LiMn3Zn2O8 [C2/c] | PBE+U (remark: another spin order may be lower) | magnetic moment per formula unit: 10.00 μB
CaPd3 [Pm-3m] | DFT (PBEsol) | magnetic moment per formula unit: 0.00 μB
shandite-type Ni3In2Se2 | DFT (PBEsol) | magnetic moment per formula unit: 0.00 μB
II-Ni4Nb2O9 | r2SCAN+rVV10 | magnetic moment per formula unit: 0.00 μB
KNa2AgBr4 [P4/mmm] | r2SCAN+rVV10 | magnetic moment per formula unit: 0.00 μB
Lu4(Te4O10)(SO4)4 [P-1] | r2SCAN meta-GGA | magnetic moment per formula unit: 0.00 μB
BaRhIn2 [Cmcm] | r2SCAN meta-GGA | magnetic moment per formula unit: 0.00 μB
Fe2Ni [I4/mmm] | DFT (PBE) | magnetic moment per formula unit: 5.69 μB
Mg14Ti7O12N9 [P-3m1] | r2SCAN meta-GGA | magnetic moment per formula unit: 0.00 μB
SeO2 [Cc] | r2SCAN meta-GGA | magnetic moment per formula unit: 0.00 μB
CsCoCl3 [P63/mmc] | r2SCAN+U+rVV10 | magnetic moment per formula unit: 0.00 μB
SrVMnP2 [I-4m2] | rVV10 (remark: doubtful) | magnetic moment per formula unit: 1.49 μB